| compound | space group | case | functional | remark | ΔH_f (E_F = E_VBM + E_g/2) [eV] |
|---|---|---|---|---|---|
| tetragonal CuInSiS4 | I-4 | point defect Va_Cu, in the growth that favours it most | r²SCAN with HSE06 band edges | further charges may be stable | -0.02 |
| orthorhombic Ca3VN3 | Cmcm | point defect Si_N, site 8g at 0.19 0.62 0.25, in the growth that favours it most | r²SCAN with HSE06 band edges | - | 3.11 |
| HgCd2Te3 | Cmc21 | Te on Cd's site, in the growth that favours it most | r²SCAN+rVV10 with HSE06 band edges | - | 1.23 |
| CaCl2-type platinum dioxide | - | Sm at the Pt position, atomic chemical potentials pinned by the products of host decomposition | r²SCAN with HSE06 band edges | - | 3.06 |
| orthorhombic KCuZrSe3 | Cmcm | point defect Va_K, in the growth that favours it most | r²SCAN with HSE06 band edges | - | -0.39 |
| BaGe4O9 | P321 | interstitial H, in the growth that favours it most | r²SCAN with HSE06 band edges | further charges may be stable | 0.18 |
| tetragonal AgIn2PSe2 | I-4m2 | point defect Mg_In, in the growth that favours it most | r²SCAN+rVV10 with HSE06 band edges | - | 1.16 |
| Mg2VN3 | Cmc21 | interstitial Mg, in the growth that favours it most | r²SCAN with HSE06 band edges | further charges may be stable | 1.17 |
| Cu2In2SeS3 | C2 | In vacancy, in the growth that favours it most | r²SCAN with HSE06 band edges | further charges may be stable | 2.15 |
| rhombohedral ordered BaSe0.5S0.5 | R-3m | point defect F_Se, in the growth that favours it most | r²SCAN+rVV10 with HSE06 band edges | further charges may be stable | -0.60 |
| rhombohedral ZnInGaO4 | R3m | point defect Ce_Ga, in the growth that favours it most | r²SCAN with HSE06 band edges | further charges may be stable | 0.74 |
| orthorhombic AgMgVO4 | Pnma | point defect H_i, in equilibrium with the phases into which the crystal would decompose | r²SCAN with HSE06 band edges | - | 1.44 |